Calculations on MoTe4V [P-6m2] with r2SCAN+rVV10 yield a net moment per formula unit of 1.00 μB. Calculations on Bi2S2Te [R3m] with r2SCANh yield a net moment per formula unit of 0.00 μB.